{"compound": "ZnGaAl2", "space_group": "P4/mmm", "method": "vdW-DF-cx", "cell volume V (Z = 1) [Å³]": 64.76}
{"compound": "Li3In(PO4)2", "space_group": "C2/m", "method": "r2SCAN", "unit cell volume (Z = 2) [Å³]": 283.9}